First-principles data

- SrMg2P2 (P-3m1): PBEsol, with the gap widened to HSE06's ε$_∞$ (scissor-corrected to the HSE06 gap) 7.1, total (electronic + ionic) dielectric constant with the gap shifted to that of HSE06 14.1
- dialuminum trisulfide (R-3c): PBEsol, with the gap widened to HSE06's ε$_∞$ (scissor-corrected to the HSE06 gap) 6.4, total (electronic + ionic) dielectric constant with the gap shifted to that of HSE06 13.7
- MgZnS$_2$ (Pna2$_1$), carriers: electrons: PBEsol, with the gap widened to HSE06's ε$_∞$ (scissor-corrected to the HSE06 gap) 4.4, total (electronic + ionic) dielectric constant with the gap shifted to that of HSE06 7.2